Formula & Symmetry & Method & Result \\
\hline
tetragonal Hf2 In1 Pd2 & P4/mbm, no. 127 & r2SCAN meta-GGA & Hf 5d PDOS at E$_F$ (states/eV/Hf atom) 0.70; Pd 4d PDOS at E$_F$ (states/eV/Pd atom) 0.14; In 5s PDOS at E$_F$ (states/eV/In atom) 0.022; In 5p PDOS at E$_F$ (states/eV/In atom) 0.27 \\
monoclinic Cr4 Ga1 V1 & C2/m, no. 12 & r2SCAN meta-GGA & V 3d PDOS at E$_F$ (states/eV/V atom) 0.70; Cr 3d PDOS at E$_F$ (states/eV/Cr atom) 0.34; Ga 4s PDOS at E$_F$ (states/eV/Ga atom) 0.015; Ga 4p PDOS at E$_F$ (states/eV/Ga atom) 0.16 \\
rhombohedral Ag1 Ba1 In1 Pd1 & R3m, no. 160 & r2SCAN meta-GGA & Ba 5d PDOS at E$_F$ (states/eV/Ba atom) 0.48; Pd 4d PDOS at E$_F$ (states/eV/Pd atom) 0.23; Ag 4d PDOS at E$_F$ (states/eV/Ag atom) 0.053; In 5s PDOS at E$_F$ (states/eV/In atom) 0.049; In 5p PDOS at E$_F$ (states/eV/In atom) 0.94 \\
monoclinic Ga5 Ni2 Sc5 & C2/m, no. 12 & r2SCAN meta-GGA & Sc 3d PDOS at E$_F$ (states/eV/Sc atom) 0.81; Ni 3d PDOS at E$_F$ (states/eV/Ni atom) 0.75; Ga 4s PDOS at E$_F$ (states/eV/Ga atom) 0.024; Ga 4p PDOS at E$_F$ (states/eV/Ga atom) 0.49 \\
Sr2PdCmO6 & P21/c & r2SCAN meta-GGA & Sr 4d PDOS at E$_F$ (states/eV/Sr atom) 0.017; Pd 4d PDOS at E$_F$ (states/eV/Pd atom) 0.34; Cm-6d N(E$_F$) in states per eV per Cm atom 0.015; Cm-5f N(E$_F$) in states per eV per Cm atom 1.57; O 2p PDOS at E$_F$ (states/eV/O atom) 0.31 \\
trigonal Cu2 P2 Zr1 & P$\bar{3}$m1, no. 164 & r2SCAN meta-GGA & Zr 4d PDOS at E$_F$ (states/eV/Zr atom) 0.26; Cu 3d PDOS at E$_F$ (states/eV/Cu atom) 0.045; P 3p PDOS at E$_F$ (states/eV/P atom) 0.084 \\
monoclinic Co2 Sc8 Sn1 & C2/m, no. 12 & r2SCAN meta-GGA & Sc 3d PDOS at E$_F$ (states/eV/Sc atom) 0.74; Co 3d PDOS at E$_F$ (states/eV/Co atom) 0.38; Sn 5s PDOS at E$_F$ (states/eV/Sn atom) 0.022; Sn 5p PDOS at E$_F$ (states/eV/Sn atom) 0.14 \\
tetragonal Pt1 Ru1 Y2 & P4/mmm, no. 123 & r2SCAN meta-GGA & Y 4d PDOS at E$_F$ (states/eV/Y atom) 0.21; Ru 4d PDOS at E$_F$ (states/eV/Ru atom) 0.25; Pt 5d PDOS at E$_F$ (states/eV/Pt atom) 0.091 \\